{"compound": "LiMgAlF6", "space_group": "P-31c, No. 163", "method": "DFT-r2SCAN", "cell volume [Å³]": 175.9, "number of formula units Z": 2}
{"compound": "zinc blende AlAs", "space_group": "F-43m, No. 216", "method": "DFT-PBEsol", "cell volume V [Å³]": 183.4, "number of atoms in the cell": 8}
{"compound": "ZnSnO2", "space_group": "Pmn2_1, No. 31", "method": "r²SCAN+rVV10", "unit cell volume [Å³]": 126.6, "number of formula units Z": 2}
{"compound": "cubic Sr2NiWO6", "space_group": "Fm-3m, No. 225", "method": "DFT-PBEsol", "cell volume [Å³]": 481.9, "number of formula units Z": 4}
{"compound": "Zn4Si3GeO12", "space_group": "P-1, No. 2", "method": "PET-OMAD-S (machine-learned potential)", "conventional cell volume (20 atoms) [Å³]": 171.3}
{"compound": "Y5Pt4", "space_group": "P4_12_12, No. 92", "method": "DFT-r2SCAN", "conventional cell volume [Å³]": 830.5, "number of atoms in the cell": 36, "volume per atom [Å³]": 23.07}
{"compound": "HfCo2OsB2", "space_group": "P6/mmm", "method": "DFT-r2SCAN", "unit-cell volume [Å³]": 196.9, "number of atoms in the cell": 18}
{"compound": "Li2TlMnBr6", "space_group": "P-1, No. 2", "method": "PET-OMat-S (machine-learned potential)", "volume of the conventional unit cell (10 atoms) [Å³]": 309.5}
{"compound": "Au5Cu", "space_group": "P4/mmm, No. 123", "method": "DFT-PBEsol", "cell volume V (Z = 1) [Å³]": 96.44, "volume per atom [Å³]": 16.07}
{"compound": "Cu2SnS3", "space_group": "Cc, No. 9", "method": "DFT-PBEsol", "conventional cell volume [Å³]": 468.7, "number of atoms in the cell": 24}
{"compound": "In2HfO5", "space_group": "P-1, No. 2", "method": "DFT-r2SCAN", "unit cell volume [Å³]": 401.6, "number of atoms in the cell": 32, "volume per atom [Å³]": 12.55}
{"compound": "ZrV2CuN", "space_group": "P4/mmm, No. 123", "method": "r²SCAN+SOC", "cell volume [Å³]": 67.09, "number of formula units Z": 1}
{"compound": "PbCd2SeTe2", "space_group": "Cm, No. 8", "method": "SevenNet-0 (machine-learned potential)", "unit-cell volume (Z = 4) [Å³]": 893.4}
{"compound": "L12 Pt3Pb", "method": "DFT-PBE", "unit cell volume [Å³]": 70.44, "number of atoms in the cell": 4, "volume per atom [Å³]": 17.61}
{"compound": "Mg5Ta4", "space_group": "I4/mmm", "method": "EAM (force field)", "remark": "doubtful: it relaxed to a cell whose proportions differ from the given one's by over 8%", "unit cell volume [Å³]": 369.7, "number of atoms in the cell": 18, "volume per atom [Å³]": 20.54}
{"compound": "Cu2Al", "space_group": "P-3m1, No. 164", "method": "EAM (force field)", "volume of the conventional unit cell (Z = 2) [Å³]": 68.74, "volume per atom [Å³]": 11.46}
{"compound": "Pd2Si", "space_group": "Fm-3m", "method": "BLYP", "volume of the unit cell (Z = 4) [Å³]": 201.1}
{"compound": "V6RhCo6Ga16", "space_group": "Fm-3m", "method": "DFT-PBE", "cell volume [Å³]": 1614, "number of formula units Z": 4, "volume per atom [Å³]": 13.91}
{"compound": "Ba3VO6", "space_group": "P-1, No. 2", "method": "DFT-r2SCAN", "volume of the conventional unit cell (Z = 4) [Å³]": 678.8}
{"compound": "In2GaAl2As5", "space_group": "Imm2, No. 44", "method": "DFT-PBEsol", "unit cell volume [Å³]": 496.0, "number of atoms in the cell": 20}
{"compound": "AuSbAs", "space_group": "P2_13, No. 198", "method": "DFT-r2SCAN", "cell volume V (12 atoms) [Å³]": 274.2}
{"compound": "Sb2Te3", "space_group": "P21/m", "method": "MACE-MPA-0+D3(BJ) (machine-learned potential)", "remark": "doubtful: it relaxed to a cell whose proportions differ from the given one's by over 8%", "unit cell volume (10 atoms) [Å³]": 331.7}
{"compound": "Sr2Zr2OSe5", "space_group": "Amm2, No. 38", "method": "DFT-PBE", "cell volume V [Å³]": 547.2, "number of formula units Z": 2, "volume per atom [Å³]": 27.36}
{"compound": "CoGa5", "space_group": "I4/mcm, No. 140", "method": "DFT-r2SCAN", "cell volume V [Å³]": 373.7, "number of atoms in the cell": 24}
{"compound": "GaAl3N4", "space_group": "P-43m, No. 215", "method": "DFT-r2SCAN", "volume of the conventional unit cell [Å³]": 85.26, "number of formula units Z": 1}
{"compound": "ZrVFe", "space_group": "Imma", "method": "DFT-r2SCAN", "cell volume V [Å³]": 189.6, "number of formula units Z": 4, "volume per atom [Å³]": 15.80}
{"compound": "Rh7V3O20", "space_group": "Cmmm, No. 65", "method": "DFT-r2SCAN", "volume of the conventional unit cell [Å³]": 610.8, "number of formula units Z": 2, "volume per atom [Å³]": 10.18}
{"compound": "Ga3In2SbN3As3", "space_group": "P31m, No. 157", "method": "DFT-PBEsol", "unit cell volume (12 atoms) [Å³]": 222.2}
{"compound": "InAl7As7Bi", "space_group": "Cm, No. 8", "method": "DFT-r2SCAN", "volume of the conventional unit cell [Å³]": 783.3, "number of formula units Z": 2, "volume per atom [Å³]": 24.48}
{"compound": "BaAu4Bi4", "space_group": "I4/m", "method": "DFT (LDA)", "volume of the unit cell [Å³]": 476.0, "number of formula units Z": 2}
{"compound": "Hf2NbCN", "space_group": "R3m, No. 160", "method": "DFT-r2SCAN", "cell volume V (hexagonal axes, 15 atoms) [Å³]": 205.8, "volume per atom [Å³]": 13.72}
{"compound": "Li6Mn2O7", "space_group": "P-1, No. 2", "method": "r²SCAN+U", "cell volume V (15 atoms) [Å³]": 129.1}